Computed values

At the r²SCAN level, cubic ReO3 [Pm-3m] shows a mean Bader charge (Re) of 2.98 e and a mean Bader charge (O) of -0.99 e.

According to r2SCAN+rVV10, C15H13NO3 [P-1] has a mean Bader basin volume (C) of 10.3 Å³, a mean Bader basin volume (H) of 6.2 Å³, a mean Bader basin volume (O) of 15.3 Å³ and a mean Bader basin volume (N) of 6.5 Å³.